DFT results

formula; space group; functional; spectral extent of optical hyperbolicity [eV]; mean imaginary part of the interband dielectric function from 800 to 2500 nm
Al2 Cr1; Pnma; DFT (r2SCAN); 0.00; 47
Cu3 Sn2 Sr1; C2/m; DFT (r2SCAN); 0.00; 27
Cu1 Zr2; I4/mcm; DFT (r2SCAN); 0.00; 56
Hf4 Pd1 Zr1; P4/mmm; DFT (r2SCAN); 0.00; 46
Nb5Pt; Cmmm; DFT (r2SCAN); 0.00; 74
As3 In1 Pt4 Sr2; P-4m2; DFT (r2SCAN); 0.00; 30
La3Ag2Ga3; Cmcm; DFT (r2SCAN); 0.00; 35
Ca1 Ni1 Ru1; Imma; DFT (r2SCAN); 0.00; 35
Ag1 Pd2 Y3; Cmmm; DFT (r2SCAN); 0.00; 12
Rh9 Si5 Y4; R-3m; DFT (r2SCAN); 0.00; 45
Ca6 Si1 Zn5; Cmmm; DFT (r2SCAN); 0.00; 27
Y2AgSn3; Fmmm; DFT (r2SCAN); 0.00; 50